r²SCAN+rVV10 run on Pnma Ca3AsN(110) on P42/mbc PdSe(100) finished: interfacial work of separation = 1.68 J/m^2, shortest distance across the interface = 2.05 angstrom, potential step due to the interface dipole = -2.68 eV
r²SCAN+rVV10 run on orthorhombic IrSi(011) covered by hexagonal MoC(10-10) finished: interfacial work of separation = 3.13 J/m^2, shortest distance across the interface = 1.81 angstrom, contact potential V_c = 0.74 eV
r²SCAN+rVV10 run on Pm-3m RuAl(110) on Fm-3m Cu(100), fit 3 finished: interfacial work of separation = 3.99 J/m^2, shortest distance across the interface = 2.48 angstrom, contact potential V_c = 0.286 eV
r²SCAN+rVV10 run on cubic CaTe(100) covered by cubic Mo3Si(100) (remark: this method failed a lab check: work of separation) finished: interfacial work of separation = 1.19 J/m^2
r²SCAN+rVV10 run on SiC(110) (F-43m) covered by orthorhombic CsO(011) finished: interfacial work of separation = 0.47 J/m^2, shortest distance across the interface = 3.28 angstrom, potential step due to the interface dipole = -3.10 eV
r²SCAN+rVV10 run on tetragonal InGaP2(100) [zincblende (110)] covered by cubic SrTiO3(110) finished: interfacial work of separation = 1.24 J/m^2, shortest distance across the interface = 1.97 angstrom, potential step due to the interface dipole = -1.87 eV
r²SCAN+rVV10 run on trigonal Nd2O2Se(01-11) covered by M-GdNbO4(110) finished: interfacial work of separation = 0.90 J/m^2, shortest distance across the interface = 2.26 angstrom, potential step due to the interface dipole = -1.11 eV
r²SCAN+rVV10 run on orthorhombic Bi2GeO5(100) covered by anosovite-type Ta3N5(110) finished: interfacial work of separation = 1.78 J/m^2, shortest distance across the interface = 2.03 angstrom, potential step due to the interface dipole = -0.37 eV
r²SCAN+rVV10 run on Pt(001)/LaGaO3(120) (orthorhombic perovskite type) interface (remark: this method failed a lab check: a work of adhesion's change between two substrates) finished: interfacial work of separation = 1.45 J/m^2, work of adhesion W_ad (at most 2γ_metal) = 1.45 J/m^2, equilibrium wetting angle θ_eq = 115 degrees
r²SCAN+rVV10 run on Fe(110) on Y2SiO5(001) (X2 oxyorthosilicate structure) (remark: this method failed a lab check: a work of adhesion's change between two substrates) finished: interfacial work of separation = 1.36 J/m^2, work of adhesion W_ad (at most 2γ_metal) = 1.36 J/m^2, equilibrium wetting angle θ_eq = 122 degrees
r²SCAN+rVV10 run on R-3m Ba3V2O8(0001) on P3121 GaPO4(0001) finished: interfacial work of separation = 1.54 J/m^2, shortest distance across the interface = 1.85 angstrom, potential step due to the interface dipole = -3.47 eV
r²SCAN+rVV10 run on Pnma BaCO3(001) on Pn-3m Cu2O(111) finished: interfacial work of separation = 0.768 J/m^2, shortest distance across the interface = 1.88 angstrom, potential step due to the interface dipole = -3.04 eV